Calculated properties

BSCl (space group Pnma) was studied in r2SCAN+rVV10, where its electron effective mass along [010] equals 0.15 mₑ, its conduction-band effective mass along c equals 1.6 mₑ and its electron m* (∥ a) equals 24 mₑ. Within r2SCAN+rVV10, RbAuThS<sub>3</sub> (space group Cmcm) is found to have an electron m* (∥ a) of 0.45 mₑ, a conduction-band effective mass along c of 0.48 mₑ and an electron effective mass along [010] of 0.58 mₑ. Within r2SCAN+rVV10, C<sub>14</sub>H<sub>16</sub>Cl<sub>2</sub>N<sub>4</sub>O<sub>4</sub> (space group C2/c) is found to have an electron effective mass along [010] of 2.8 mₑ and an electron m* (∥ a) of 9.8 mₑ. Ra<sub>2</sub>AcTaO<sub>6</sub> (space group C2/m) was studied in DFT-r2SCAN, where its electron effective mass along [010] equals 0.50 mₑ, its effective electron mass at 7° to the c direction equals 0.53 mₑ and its m<sub>e</sub>* (7° from a*) equals 3.0 mₑ. Within r2SCAN+rVV10, C<sub>11</sub>H<sub>8</sub>IN<sub>3</sub>O<sub>2</sub> (space group P-1) is found to have a m<sub>e</sub>* (29° from a*) of 4.4 mₑ, an effective electron mass at 12° to the c direction of 8.6 mₑ and an electron effective mass m<sub>e</sub>* at 14° to [1−10] of 11 mₑ. Within DFT-r2SCAN, Na<sub>3</sub>Tl<sub>3</sub>CoO<sub>8</sub> (space group R-3m) is found to have a m<sub>e</sub>* in the ab plane of 0.67 mₑ and a conduction-band effective mass along c of 6.1 mₑ. RbGaH<sub>3</sub> (space group Imm2) was studied in DFT-r2SCAN, where its electron effective mass along [010] equals 0.50 mₑ, its electron m* (∥ a) equals 0.77 mₑ and its conduction-band effective mass along c equals 1.6 mₑ. Within r2SCAN+U, LiMnF<sub>4</sub> (space group I4<sub>1</sub>md) is found to have a m<sub>e</sub>* in the ab plane of 28 mₑ and a conduction-band effective mass along c of 4.2 mₑ. Mn2(PO4)F (space group C2/c) was studied in r2SCAN+U, where its m<sub>e</sub>* (17° from a*) equals 0.47 mₑ, its effective electron mass at 17° to the c direction equals 0.49 mₑ and its electron effective mass along [010] equals 0.52 mₑ. Within DFT-r2SCAN, CaRuBO<sub>5</sub> (space group C2/c) is found to have a conduction-band effective mass along c of 0.46 mₑ, an electron effective mass perpendicular to the bc plane of 3.7 mₑ and an electron effective mass along [010] of 5.9 mₑ. K2TlRh3F12 (space group R-3m) was studied in DFT-r2SCAN, where its m<sub>e</sub>* in the ab plane equals 4.1 mₑ. CrSiF<sub>6</sub>·4H<sub>2</sub>O (space group P2<sub>1</sub>/c) was studied in r2SCAN+U+rVV10, where its electron mass 16° off the a-axis equals 36 mₑ. Li3DyBi2S6 (space group C2/m) was studied in DFT-r2SCAN, where its electron mass 2° off the a-axis equals 0.34 mₑ, its electron effective mass along [010] equals 0.38 mₑ and its electron mass 2° off the ab-plane normal equals 4.6 mₑ. LuBi3O6 (space group R-3) was studied in DFT-r2SCAN, where its m<sub>e</sub>* in the ab plane equals 0.93 mₑ and its conduction-band effective mass along c equals 2.4 mₑ. FrNiNbO<sub>2</sub>F<sub>4</sub> (space group C2) was studied in r2SCAN+U, where its electron effective mass perpendicular to the bc plane equals 0.69 mₑ, its electron effective mass along [010] equals 18 mₑ and its conduction-band effective mass along c equals 38 mₑ. Within DFT-r2SCAN, CsRb2SiF7 (space group P4/mbm) is found to have a m<sub>e</sub>* in the ab plane of 0.48 mₑ and a conduction-band effective mass along c of 0.49 mₑ. TmAgHfS4 (space group Imma) was studied in DFT-r2SCAN, where its electron effective mass along [010] equals 0.34 mₑ, its electron m* (∥ a) equals 0.35 mₑ and its conduction-band effective mass along c equals 0.78 mₑ. Within r2SCAN+rVV10, C<sub>7</sub>H<sub>11</sub>NO<sub>4</sub>S (space group P-1) is found to have an electron effective mass m<sub>e</sub>* at 14° to [1−10] of 3.5 mₑ and an electron effective mass m<sub>e</sub>* at 7° to [110] of 9.8 mₑ. Within r2SCAN+U+rVV10, Li2CaMoCl8 (space group P-1) is found to have a m<sub>e</sub>* (5° from a*) of 2.8 mₑ and an electron effective mass m<sub>e</sub>* (4° off the b-axis) of 11 mₑ. Within r2SCAN+rVV10, kurnakovite (MgB<sub>3</sub>O<sub>3</sub>(OH)<sub>5</sub>·5H<sub>2</sub>O) is found to have a m<sub>e</sub>* (14° from a*) of 0.54 mₑ, an electron effective mass m<sub>e</sub>* at 10° to [011] of 0.55 mₑ and an electron effective mass m<sub>e</sub>* at 14° to [01−1] of 0.56 mₑ. Within r2SCAN+rVV10, K<sub>2</sub>HgSnPo<sub>4</sub> (space group I-42m) is found to have a m<sub>e</sub>* in the ab plane of 0.18 mₑ and a conduction-band effective mass along c of 0.21 mₑ. TlWF6 (space group P-1) was studied in r2SCAN+U, where its electron effective mass m<sub>e</sub>* at 8° to [1−10] equals 9.4 mₑ, its electron effective mass m<sub>e</sub>* at 4° to [110] equals 14 mₑ and its electron mass 9° off the ab-plane normal equals 20 mₑ. Within DFT-r2SCAN, V9O21(PO4) (space group I-4) is found to have a conduction-band effective mass along c of 0.59 mₑ. HgI2Cl (space group P1) was studied in r2SCAN+rVV10, where its electron effective mass m<sub>e</sub>* at 21° to [1−11] equals 0.62 mₑ, its electron effective mass m<sub>e</sub>* at 19° to [11−1] equals 3.0 mₑ and its effective electron mass at 19° to the c direction equals 5.8 mₑ.